Computed values

InGaO3 in R-3 / r2SCAN / slope of the CB edge energy vs. temperature at T = 300 K in a fixed cell -0.19 meV/K / zero-point shift ΔE$_{CBM}$ excluding lattice expansion -113 meV / conduction band edge shift at 300 K (fixed lattice) -141 meV
Cu6Zn3As4S12 in R3 / r2SCAN / slope of the VB edge energy vs. temperature at T = 300 K in a fixed cell -0.03 meV/K / zero-point renormalization of the valence band maximum at fixed lattice parameters 11 meV / VBM renormalization at 300 K without thermal expansion 1 meV
calcite-type aluminum orthoborate / r2SCAN / slope of the VB edge energy vs. temperature at T = 300 K in a fixed cell 0.24 meV/K / zero-point renormalization of the valence band maximum at fixed lattice parameters 402 meV / VBM renormalization at 300 K without thermal expansion 432 meV